Simulation summary

crystal, space group, system, method, remark, result
Sc2CoAgSn2, P3m1, -, r²SCAN, -, bulk modulus B_0 82 GPa
rhombohedral Na4Y3AsS8, R-3m, -, r²SCAN, -, effective mass of conduction electrons within the a–b plane 0.37 m₀; electron effective mass m_e* along the c direction 0.64 m₀
cubic Ca6HfS8, Fm-3m, p-type conduction, r2SCAN with spin–orbit coupling, -, maximum power factor divided by relaxation time at room temperature with a Seebeck coefficient magnitude of at least 100 μV/K 8.5 ×10¹⁰ W/(m K² s)
cubic HgZn3S4, P-43m, -, GGA-PBEsol, -, computed energy band gap 1.2 eV
C24H30N4O6P2, P-1, -, r2SCAN+rVV10, -, mean atomic volume 9 Å³ per atom
rhombohedral ZrNb7, R-3m, -, r²SCAN, -, bulk modulus B_0 158 GPa
orthorhombic AuAg4Al(010), Cmmm, t_film = 6.3 Å, r2SCAN+SOC, "doubtful: the k-mesh, or the interpolation on it, may be too coarse", WF 4.4 eV
tetragonal RhPtIn4, P4/mmm, -, r²SCAN, -, mean atomic volume 21 Å³ per atom
half-Heusler HoNiSb, -, -, HSE, -, undoped Seebeck coefficient α at room temperature (scattering rate ∝ DOS) 642 μV K⁻¹; undoped Seebeck coefficient α at 600 K (scattering rate ∝ DOS) 329 μV K⁻¹; undoped Seebeck coefficient α at 900 K (scattering rate ∝ DOS) 219 μV K⁻¹
rhombohedral YFe3, R-3m, -, revTPSS, -, mean atomic volume 15 Å³ per atom
Sc8OSe4S3, R-3m, -, r²SCAN, -, ρλ product along the least favorable axis 77.7 ×10⁻¹⁶ Ω m²
orthorhombic Sr2Zn3, Cmcm, -, r²SCAN, -, interband contribution to ε_2 at 0.5 eV 77; interband contribution to ε_2 at 0.75 eV 35; interband contribution to ε_2 at 1 eV 25; interband contribution to ε_2 at 1.25 eV 24; interband contribution to ε_2 at 1.5 eV 16; interband contribution to ε_2 at 2 eV 8.2
tetragonal VNiIr2, P4/mmm, -, r²SCAN, -, V magnetic moment -0.36 μ_B; Ni magnetic moment 0.37 μ_B; Ir magnetic moment 0.20 μ_B
tetragonal HfCd, P4/nmm, -, HSE, -, mean atomic volume 22 Å³ per atom
monoclinic Ba2SiTe4, P2_1/m, -, r2SCAN with spin–orbit coupling, -, intrinsic electrical conductivity in the most conductive direction divided by the relaxation time at 600 K 4.2e-05 ×10¹⁸ per Ω m s; intrinsic electrical conductivity in the most conductive direction divided by the relaxation time at 900 K 0.0049 ×10¹⁸ per Ω m s; undoped electrical conductivity over relaxation time along the second principal axis at 600 K 1.3e-05 ×10¹⁸ per Ω m s; undoped electrical conductivity over relaxation time along the second principal axis at 900 K 0.0014 ×10¹⁸ per Ω m s; lowest principal conductivity over scattering time at 600 K without doping 5.5e-06 ×10¹⁸ per Ω m s; lowest principal conductivity over scattering time at 900 K without doping 0.00059 ×10¹⁸ per Ω m s
TlPuGeS3, P21/m, -, r2SCAN+rVV10, -, energy above the hull (EAH) 88 meV per atom; cohesive energy (E_coh) 4.28 eV atom⁻¹; volumetric mass density 6.54 g/cm3; formation energy per atom including spin-orbit coupling -1.020 eV atom⁻¹
monoclinic Sr2Ni2In3, C2/m, -, r²SCAN, -, elastic stiffness C44 45.0 GPa; elastic stiffness C55 26.5 GPa; elastic stiffness C66 25.7 GPa; elastic stiffness C15 -2.3 GPa; elastic stiffness C25 4.4 GPa; elastic stiffness C35 12.3 GPa
monoclinic SrNpN3, C2/m, -, r²SCAN, -, computed minimum direct energy gap 0.38 eV; computed band gap with SOC 0.20 eV
orthorhombic BaRhCoAs2, F222, -, r²SCAN, -, mean atomic volume 20 Å³ per atom
PbTeO3, P41, V on Te's site, DD-RSH-CAM, further charges may be stable, (+1/0) charge transition level above the VBM 2.61 eV; (0/-1) charge transition level above the VBM 3.65 eV
monoclinic CsAuPSe2S, C2/m, -, HSE, -, computed energy band gap 2.1 eV
ZnSiSb2, I-42d, "temperature: 600, bands: hse06, carriers: holes, doping: 19", strained cells' stresses (r2SCAN+rVV10), -, longitudinal modulus used as AMSET input 106 GPa
trigonal BaNbV2O8, P-3m1, -, r2SCAN+U, -, unscreened plasma energy of the conduction electrons 1.45 eV; minimum unscreened plasma energy over polarizations 0.27 eV; lowest plasmon energy 1.31 eV; transparency bandwidth above the plasmon resonance 2.44 eV; α_s (opaque sample) 82 %; daylight transmission at 10 nm thickness 94 %
monoclinic Ba3Cu2Au4, C2/m, -, r²SCAN, -, "ħω_p 3.88 eV; root-mean-square Fermi velocity 7.10 ×10⁵ m/s; ρ_0 × λ 24.0 ×10⁻¹⁶ Ω m²; ω_p,min 3.02 eV; maximum plasma frequency 4.27 eV; resistivity–mean free path product along the best axis 20.3 ×10⁻¹⁶ Ω m²"